[r2SCAN meta-GGA] Nb2F5 (space group Im-3m, No. 229): mean force-constant self-term for Nb = 458 N/m, mean force-constant self-term for F = 137 N/m
[r2SCAN+rVV10] (11-20) Bi2GaY6 surface (space group P-62m, No. 189), outermost layer 2 Y, subsurface GaBi2: work function Φ = 2.94 eV
[HSE06 hybrid DFT] ordered Mg0.5Cd0.5Se (space group Cm, No. 8): calculated band gap = 2.43 eV
[HSE12s] MoZnF6 (space group R-3, No. 148): maximum local spin moment = 1.323 Bohr magnetons
[PET-OMat-S (machine-learned potential)] Ga4N3Sb (space group Pm, No. 6): wavenumber of the lowest-lying optical phonon at the Brillouin zone centre (negative if imaginary) = 62.11 1/cm
[r2SCAN+rVV10] NdKSiS4 (space group P2_1, No. 4): mean force-constant self-term for K = 26 N/m, mean force-constant self-term for Nd = 130 N/m, mean force-constant self-term for Si = 325 N/m, mean force-constant self-term for S = 140 N/m
[HSE06 hybrid DFT] 2H-WSe2 (space group P6_3/mmc, No. 194), complex formed by a W-site vacancy and a W-site vacancy: binding energy E_b (energy released on pairing) for V_W^0 + V_W^0 → (V_W-V_W)^0 = 2.63 eV, binding energy E_b (energy released on pairing) for V_W^-1 + V_W^-1 → (V_W-V_W)^-2 = 2.12 eV
[r2SCAN meta-GGA] (100) C15 Pd2Ca surface, outermost layer a half-occupied layer of Pd, subsurface Ca: out-of-plane displacement of outer palladium atoms (positive away from the slab centre) = -0.17 Å
[evGW0 from r2SCAN] Sc2NiLi6O7 (space group P-1, No. 2): evGW0 direct band gap = 4.21 eV
[HSE06 with spin–orbit coupling] Mg3Rb4H10 (space group Cmce, No. 64), CB electrons: thermopower at 900 K for a doping level of 1e+18 cm⁻³ = -659 μV K⁻¹, thermopower at 900 K for a doping level of 1e+19 cm⁻³ = -461 μV K⁻¹, thermopower at 900 K for a doping level of 1e+20 cm⁻³ = -269 μV K⁻¹, thermopower at 900 K for a doping level of 1e+21 cm⁻³ = -100 μV K⁻¹
[r2SCAN+rVV10] (10-10) MgCa2S3 surface (space group P-3m1, No. 164), thickness t = 10.1 Å: calculated band gap = 2.11 eV
[r2SCAN+U] Mn4Nd8Ba5O21 (space group I4/m, No. 87): m_e* = 2.30 mₑ
[r2SCAN meta-GGA] SnPd5 (space group Cmme, No. 67), 119Sn Mössbauer spectrum: Sn Mössbauer shift δ (w.r.t. CaSnO3 or SnO2) = 1.47 mm/s, tin quadrupole splitting Δ = 0.19 mm/s, zz component of the Sn electric-field-gradient tensor in its principal axis system = -2.24 ×10²¹ V/m², electric field gradient asymmetry η at the tin nucleus = 0.33
[DFT-LDA] La2NiAs2 (space group I4/mmm): wavenumber of the lowest-lying optical phonon at the Brillouin zone centre (negative if imaginary) = 45.14 1/cm
[DD-RSH-CAM] Zn2TeSe (space group R3m), Te vacancy: transition level (+2/0) above E_v = 0.74 eV, transition level (+2/0) below E_c = 1.26 eV, transition level (0/−2) above E_v = 1.95 eV, transition level (0/−2) below E_c = 0.05 eV
[r2SCAN with spin–orbit coupling] NiCoHfMg (space group F-43m, No. 216): μ_orb of Co (spins ∥ c) = 0.061 Bohr magnetons, μ_orb of Ni (spins ∥ c) = 0.033 Bohr magnetons, Co orbital moment for magnetization along the a axis = 0.056 Bohr magnetons, Ni orbital moment for magnetization along the a axis = 0.010 Bohr magnetons
[r2SCAN meta-GGA] Sn2InAg (space group R3m, No. 160): unscreened free-electron (Drude) plasma energy = 7.29 eV, smallest eigenvalue of the unscreened plasma frequency tensor = 6.66 eV, energy of the lowest plasmon mode = 11.69 eV, negative of the ratio of the real to the imaginary part of the permittivity at 633 nm = 1.1, α_s (opaque sample) = 22 %, visible light transmission (VLT) through a 10 nm film = 22 %
[r2SCAN+rVV10] SnAuTe (space group P2_13, No. 198): shear elastic modulus = 26.4 GPa, Young modulus = 70.9 GPa, lateral contraction ratio ν = 0.34, theoretical density = 9.50 g cm⁻³, B = 74.3 GPa, A_U = 0.10
[r2SCAN meta-GGA] PdFeSb4 (space group P2/m, No. 10): Fe-3d N(E_F) per eV per Fe atom = 0.44, Pd-4d N(E_F) per eV per Pd atom = 0.097, Sb-5s N(E_F) per eV per Sb atom = 0.023, Sb-5p N(E_F) per eV per Sb atom = 0.16
[r2SCAN+U+rVV10] MnNa2Cl5 (space group Cmcm, No. 63): volume per atom = 25.6 Å^3/atom
[PBEsol with spin–orbit coupling] NiLa2Sb4 (space group P-4m2, No. 115): dimensionless electron–phonon coupling (EPC) strength λ = 0.39, Σλ_ν/λ for the three lowest phonon branches (ν = 1–3) = 25 %, superconducting critical temperature T_c = 0.17 K, superconducting Tc from anisotropic theory = 0.20 K, critical temperature T_c estimated with McMillan's equation = 0.19 K, T_c^AD = 0.20 K
[r2SCAN+rVV10] Ag2CeSe3 (space group P2_1/m, No. 11): calculated band gap = 0.40 eV
[r2SCAN meta-GGA] (100) Na2GeSe3 surface (space group P2_1/c, No. 14): surface ionization potential = 4.82 eV
[r2SCAN+rVV10] amorphous Si64P20B9Al7 oxide (remark: a learned potential made the glass): harmonic vibrational heat capacity per unit mass at 500 K = 0.982 J/g·K, harmonic vibrational heat capacity per unit mass at 600 K = 1.05 J/g·K